First-principles data

With AM05, we obtain for GaAl2Pt9 (P-3m1, #164) a volume of the unit cell (Z = 1) of 173.9 Å³ and a volume per atom of 14.49 Å³. With r2SCAN, we obtain for PbPt4Gd (F-43m, #216) a volume of the unit cell (Z = 4) of 451.4 Å³ and a volume per atom of 18.81 Å³. Calculations on Zr3PbCs2O8 (R3m, #160) with r2SCAN yield a unit cell volume (hexagonal axes, 42 atoms) of 799.7 Å³. Calculations on antiperovskite Rb3OBr with PBE yield a cell volume (Z = 1) of 173.6 Å³. With PBEsol, we obtain for Cd5S3Se2 (R3m, #160) a unit cell volume (hexagonal axes) of 784.0 Å³ and a number of formula units Z of 3. With MACE-MPA-0 (machine-learned potential), we obtain for Ga2CuPt2MnTi2 (P-4m2, #115) a unit-cell volume of 116.0 Å³ and a number of formula units Z of 1. With r2SCAN+U, we obtain for CrFe4O8 (R3m, #160) a volume of the unit cell (hexagonal axes) of 427.0 Å³, a number of formula units Z of 3 and a volume per atom of 10.95 Å³. Calculations on AuAgYMg (I4/mmm, #139) with LDA yield a volume of the conventional unit cell (Z = 4) of 309.1 Å³. Calculations on ordered Si0.5Ge0.5 (Cm, #8) with GFN1-xTB (tight binding) yield a cell volume V of 556.1 Å³ and a number of atoms in the cell of 24. Calculations on MoMnV2 (P4/mmm, #123) with PET-OMat-S (machine-learned potential) yield a conventional cell volume of 53.02 Å³, a number of atoms in the cell of 4 and a volume per atom of 13.26 Å³. Calculations on SnPbTe2 (R-3m, #166) with r2SCAN+rVV10 yield a volume of the conventional unit cell (hexagonal axes) of 790.4 Å³ and a number of atoms in the cell of 24. Calculations on WVZr (Imma, #74) with BEEF-vdW yield a conventional cell volume (Z = 4) of 212.0 Å³ and a volume per atom of 17.67 Å³. With PET-OMAD-S+D3(BJ) (machine-learned potential), we obtain for B3 beryllium selenide a unit-cell volume (Z = 4) of 130.8 Å³ and a volume per atom of 16.35 Å³. With r2SCAN, we obtain for lithium rubidium molybdate (Cc, #9) a conventional cell volume of 515.8 Å³ and a number of formula units Z of 4. Calculations on AlNi8 (I4/mmm, #139) with PET-OMat-S (machine-learned potential) yield a volume of the conventional unit cell (Z = 2) of 197.2 Å³ and a volume per atom of 10.95 Å³. With PET-OMat-S (machine-learned potential), we obtain for Bi2Ni2Pd2Zr3As2 (Pm, #6) a unit cell volume (11 atoms) of 213.8 Å³. Calculations on BaMg15Cd8Te8Se16 (P1) with HSEsol yield a unit cell volume (Z = 1) of 1391 Å³. With MS2, we obtain for Cs2CrO4 (Pnma) a unit-cell volume of 599.2 Å³ and a number of formula units Z of 4. Calculations on AuAlSe2 (P42/m) with LDA yield a unit cell volume of 205.6 Å³ and a number of formula units Z of 2. Calculations on ordered Mo0.5W0.5Al2 (Cmmm, #65) with vdW-DF3-opt1 yield a cell volume (12 atoms) of 182.1 Å³. Calculations on SbCl5 (P63/mmc) with r2SCAN+D4 yield a conventional cell volume (12 atoms) of 376.8 Å³. With r2SCAN, we obtain for CaN2 (I4/mmm) a conventional cell volume of 77.40 Å³ and a number of atoms in the cell of 6. Calculations on Sc3AlB4O12 (R32, #155) with PBE yield a unit cell volume (hexagonal axes, Z = 3) of 625.8 Å³. With r2SCAN, we obtain for Ru2CrLi (Fm-3m, #225) a unit cell volume of 195.5 Å³ and a number of formula units Z of 4. Calculations on Ga2InPAs2 (Cm, #8) with r2SCAN yield a unit cell volume of 284.0 Å³, a number of formula units Z of 2 and a volume per atom of 23.66 Å³. With MACE-MPA-0 (machine-learned potential), we obtain for Bi5Ga (P-62m, #189) a cell volume V of 181.3 Å³ and a number of formula units Z of 1. With r2SCAN, we obtain for CaAgAu (C2/m) a cell volume V (12 atoms) of 271.1 Å³. Calculations on Pd2Au3NiCr2 (Fmmm, #69) with BEEF-vdW yield a unit cell volume (Z = 4) of 516.0 Å³. Calculations on PdRbCsS2 (Imm2, #44) with r2SCAN+rVV10 yield a cell volume of 273.4 Å³ and a number of formula units Z of 2. With PBEsol, we obtain for Cd2TeS (P4/mmm, #123) a conventional cell volume of 94.98 Å³ and a number of formula units Z of 1. Calculations on Fe4MnGe3 (Im-3m, #229) with PBEsol yield a volume of the conventional unit cell (Z = 2) of 180.3 Å³. Calculations on BiCo5Ti (Pmmn, #59) with r2SCAN yield a volume of the unit cell of 814.8 Å³, a number of formula units Z of 8 and a volume per atom of 14.55 Å³.